[mBJ] Sc₂AlN₃ (I4/mmm, no. 139), P = 3 GPa: computed minimum direct band gap = 1.343 eV
[r2SCAN+rVV10] KSe₂I₄ (P1, no. 1): average net Bader charge per K atom = 0.83 e, average net Bader charge per Se atom = -0.04 e, average net Bader charge per I atom = -0.19 e
[DFT-r2SCAN] pyrochlore Nd₂Pt₂O₇: computed largest Eg near the Fermi energy = 1.153 eV, computed HOMO-LUMO gap = 1.153 eV
[DFT-PBEsol] Ga3Te (R-3m), (10-11) surface: surface energy σ = 0.47 J m⁻²
[r2SCAN+rVV10] orthorhombic Ca₃GeO(121) with a rhombohedral CaCN₂(011̄2) overlayer, lattice match 2: interface separation energy = 0.763 J m⁻², minimum distance across the interface d_min = 2.42 Å, interfacial dipole = -0.294 eV
[HSE06 with spin–orbit coupling] KAl2(PO4)2F·4H2O (Pba2), holes (remark: The holes are so heavy that they may hop rather than move in bands, which the calculation assumes): Seebeck coefficient S at T = 600 K and doping concentration 1e+18 cm⁻³ = 835 μV/K, Seebeck coefficient S at T = 600 K and doping concentration 1e+19 cm⁻³ = 637 μV/K, Seebeck coefficient S at T = 600 K and doping concentration 1e+20 cm⁻³ = 438 μV/K, Seebeck coefficient S at T = 600 K and doping concentration 1e+21 cm⁻³ = 236 μV/K
[DFT-HSE06] BaSn2F11 (Cmmm): computed band gap = 4.41 eV
[r2SCAN+rVV10] InOBr on SnSe2: Eb = 10.3 meV Å⁻², interlayer spacing = 3.51 Å, interfacial dipole = -0.0250 eV